{"compound": "SnNbPb2O6", "space_group": "P4/mmm, No. 123", "method": "r2SCAN meta-GGA", "cell volume (10 atoms) [Å³]": 135.9}